SrHfCu2Sb4 (space group P4mm, tetragonal), at 2 GPa | PBE | density of states N(E) averaged over approximately E_F ± 0.2 eV: 0.366 states/eV per atom
Nb2RuH2 (space group I4/mmm) | r2SCAN | crystal density: 9.02 g/cc | atomization energy per atom: 4.98 eV/atom | N(E_F): 0.72 per eV per atom
BiSbSTe2, P substituting for Te (next to 2 Bi and 1 Sb) in a sheet, 12.5% P | HSE06 | computed widest gap in the density of states around E_F: 1.043 eV | computed energy gap between occupied and unoccupied states: 0.000 eV
ordered K1.75Li0.25S (space group P-43m, cubic) | PET-OMAD-S (machine-learned potential) (remark: doubtful: the cell and its end members may not have kept one structure) | excess enthalpy over a mechanical mixture of Fm-3m Li2S and Fm-3m K2S: 70.33 meV/atom
L12 PdPt3 | r2SCAN (remark: doubtful) | density of states N(E) averaged over approximately E_F ± 0.4 eV: 1.423 states/eV per atom
Sr2BeBr6 (space group C2, monoclinic) | r²SCAN+rVV10 | average volume per atom: 30.2 Å³ per atom
SrSiB2O6 (space group C2/c) | PBE | net spin moment: 0.00 μB/atom
LiF (lithium fluoride) (space group Pm-3n, cubic) | DD-r²SCANH | DD-r2SCANH minimum direct gap minus fundamental gap: 0.00 eV